We ran r2SCAN+U on Sr2Ni(SeO3)2Cl2 (space group P21/c) and found that its distance to the convex hull is 0.0 meV atom⁻¹ and its theoretical density is 4.40 g/cc.
When HfCrAgS4 (space group P2) is calculated with DFT (r2SCAN), the E(VB) − E(VB−1) in the spin channel of the valence-band maximum is 0.02 eV.
We ran DFT-LDA on a sheet of MgZnBi (space group C2/m) (1 layer) and found that its average DOS within approximately ±0.2 eV of the Fermi level is 0.213 states/eV per atom.
We ran DFT (r2SCAN) on CuIr3Y2 (space group R-3m) and found that its closest Ir–Cu contact distance is 2.58 Å and its closest Y–Ir contact distance is 3.00 Å.
We ran DFT (r2SCAN) on Al9Y2Ca (space group R-3m) and found that its CIELAB lightness L* is 84, its color coordinate a* is 3, its b* (CIELAB color) is 0.00 and its C* is 3.
We ran DFT (PBEsol) on Co2FeAl4 (space group I4mm) and found that its total magnetic moment per atom is 0.40 μB/atom.
When Pd5Au6Bi (space group Immm) is calculated with DFT (r2SCAN), the electric field gradient V_zz at Bi is 42.1 ×10²¹ V/m², the bismuth electric field gradient (EFG) asymmetry parameter is 0.08, the abs(C_Q) for Bi is 429 MHz and the highest Bi NQR frequency is 71.5 MHz.
When LiCoC4O4 (space group P-43m) (at 8 GPa) is calculated with DFT (PBEsol), the calculated lowest direct band-gap energy E_dir is 4.247 eV.
We ran r2SCAN+rVV10 on Os2TiGe (space group Fm-3m) and found that its ΔH_f is -0.44 eV per atom.
We ran DFT (PBEsol) on Ni10RhCo (space group I4/mmm) (+2.25% shear, axes [001] and [110]) and found that its average DOS within approximately ±0.4 eV of the Fermi level is 1.430 states/eV per atom, its near-E_F spin polarization is -56.90 %, its largest local magnetic moment (spin contribution) is 1.752 μB, its strain energy is 2.631 meV atom⁻¹ and its σ_shear is 3.487 GPa.
We ran r2SCAN + SOC on holes in the valence band of CdMg2Te3 (space group Cc) and found that its Seebeck coefficient at 900 K and a carrier concentration of 1e+18 cm⁻³ is 677 μV/K, its Seebeck coefficient at 900 K and a carrier concentration of 1e+19 cm⁻³ is 479 μV/K, its Seebeck coefficient at 900 K and a carrier concentration of 1e+20 cm⁻³ is 284 μV/K and its Seebeck coefficient at 900 K and a carrier concentration of 1e+21 cm⁻³ is 111 μV/K.
We ran DFT (r2SCAN) on the (001) face of Tm3Li2Ge3 (space group Cmcm) (terminated by TmGe over Tm and, on the other side, terminated by Tm over Li) and found that its γ_avg is 1.37 J/m² and its directionally averaged mean tensile surface stress f is 0.6 N/m.
When Ga2Al3O8 (space group C2/m) is calculated with hybrid DFT (HSE06), the calculated E_g (one spin channel) is 5.97 eV.
We ran DFT (r2SCAN) on ZnMgY (space group P-62m) and found that its superconducting pairing gap is 0.090 meV, its λ_L is 69 nm, its coherence length is 600 nm, its electronic specific heat coefficient γ including electron-phonon enhancement is 7.7 mJ/(K² mol of formula units), its electronic density of states N(E_F) for both spin directions is 0.74 per eV per atom and its free-carrier plasma frequency is 3.5 eV.
We ran DFT (r2SCAN) on Ga2TaZr (space group Pnma) and found that its mean Bader basin volume V_Bader of Zr is 15.3 Å^3, its mean Bader basin volume V_Bader of Ta is 19.1 Å^3 and its mean Bader basin volume V_Bader of Ga is 18.3 Å^3.
We ran DFT (PBEsol) on Au2HPS4 (space group P1) and found that its ΔH_f is -0.11 eV per atom.
We ran r2SCAN+U on Ce3NaK4O8 (space group R-3m) and found that its plasma frequency is 0.26 eV, its √⟨v_F²⟩ is 0.25 ×10⁵ m/s, its figure of merit ρ_0λ is 200 ×10⁻¹⁶ Ω m², its smallest intraband plasma frequency is 0.06 eV, its maximum plasma frequency is 0.31 eV and its ρλ product along the best axis is 137 ×10⁻¹⁶ Ω m².
When Ir3VZr2 (space group P63/mmc) is calculated with DFT (r2SCAN), the C11 is 430 GPa, the C12 is 132 GPa, the C13 is 156 GPa, the C33 is 404 GPa and the C44 is 68.4 GPa.
We ran r2SCAN + SOC on CrPbRbF6 (space group P3) and found that its anisotropy constant K is 0.046 MJ/m³, its E_MAE is 0.040 meV per magnetic atom and its magnetization due to electron spin is 0.25 T.
We ran HSE06+D3(BJ) on PtHf2S6 (space group P-3m1) and found that its calculated lowest direct band-gap energy E_dir is 2.047 eV and its hole effective mass (harmonic mean over directions) is 0.735 m_e.
When Ge2AsS2 (space group C2/m) is calculated with r2SCAN + SOC (remark: The undoped crystal's own electrons and holes change the coefficient by 10 μV/K or more up to 10²¹ per cm³ at 300 K, up to 10²¹ at 600 K and up to 10²¹ at 900 K, and the second set's often at heavier doping and lower temperature too. Those values hang on the overlap, and on giving electrons and holes the same relaxation time. r2SCAN can close a real gap. HSE06 gives these bands no gap), the intrinsic S at T = 600 K along the principal axis with the smallest σ is 9 μV/K and the intrinsic S at T = 900 K along the principal axis with the smallest σ is 16 μV/K.
We ran PBE0 on C on O's site next to Ca on Zr's site in monoclinic ZrO2 (space group P21/c) (remark: the host may rearrange around C_O–Ca_Zr(+1)) and found that its metastable ε(0/+) − E_v is 3.84 eV.
When ScAc3Rb4S8 (space group R-3m) is calculated with r2SCAN+rVV10, the S 3p orbital occupancy per atom is 4.9 and the normalized first moment of the occupied S 3p projected density of states about the VBM is -1.04 eV.
We ran r2SCAN+U+rVV10 on Cu2MoO7Se (space group P21/c) and found that its AFM–PM transition temperature T_N is 16 K, its mean-field transition temperature T_MF is 30 K, its Curie–Weiss temperature is -26 K, its spin wave (SW) bandwidth W_SW is 19 meV, its fastest spin-wave speed is 9.6 km s⁻¹ and its minimum spin-wave velocity is 0.80 km s⁻¹.
We ran r2SCAN+rVV10 and r2SCAN on SnSrS2 (space group P21/c) and found that its Frohlich constant for electrons is 1.26, its electron polaron binding energy is 40 meV, its hole Fröhlich coupling constant is 0.927, its E_bind of the hole polaron is 28 meV, its polaronic hole mass is 0.36 m_e and its average LO phonon energy is 30 meV.
When Zn15Nd2Ge2 (space group R-3m) is calculated with DFT (r2SCAN), the mean Bader basin volume V_Bader of Nd is 20.2 Å^3, the mean Bader basin volume V_Bader of Zn is 15.4 Å^3 and the mean Bader basin volume V_Bader of Ge is 19.6 Å^3.
We ran r2SCAN+rVV10 on (C4H8N10)Cl2·2H2O (space group P-1) and found that its N 2p orbital occupancy per atom is 3.3, its normalized first moment of the occupied N 2p projected density of states about the VBM is -5.43 eV, its Cl 3p orbital occupancy per atom is 5.7 and its normalized first moment of the occupied Cl 3p projected density of states about the VBM is -0.87 eV.
When Au3Ca2Si (space group Cm) is calculated with DFT (r2SCAN), the atomic volume is 21.2 Å^3/atom.
When CaLaZn4 (space group F-43m) is calculated with DFT (r2SCAN), the reflectance trough wavelength is 630 nm and the minimum reflectance of the dip is 65 %.
We ran DFT (PBEsol) on Cr substituting for vanadium in AlV2C MAX phase (space group P63/mmc) (1 of 16 replaced) and found that its average DOS within approximately ±0.4 eV of the Fermi level is 0.559 states/eV per atom.
When the I4/mmm Sr4As2O(001)/R-3c Ga2O3(10-11) interface is calculated with r2SCAN+rVV10, the ideal work of separation (W_sep) is 1.66 J/m², the shortest interfacial contact distance is 2.37 Å and the dipole-induced potential shift at the interface is -1.67 eV.
When a-Ti0.47Zr0.27Ni0.26 is calculated with DFT (r2SCAN) (remark: a learned potential made the glass), the mass per unit volume is 6.10 g/cc.